cubic BeTe4Zn3 (space group P-43m) | phonons at Γ and the response to a field (r2SCAN+rVV10) | static permittivity, as AMSET was given it: 9.8 | polar phonon's effective energy: 28 meV
rhombohedral Cd6MgS7 (space group R3m) | HSE | calculated smallest direct gap: 2.348 eV
monoclinic C3Ga3Ti2Zr4 (space group C2/c) | r²SCAN | resistivity times mean free path along worst axis: 54.1 ×10⁻¹⁶ Ω m²
hexagonal B2Ir3Lu(0001) surface (space group P6/mmm), LuB2 termination above 3 Ir and, on the other side, 3 Ir termination above LuB2 | r²SCAN | mean surface energy: 2.42 J/m² | mean tensile surface stress averaged over directions: 2.9 N/m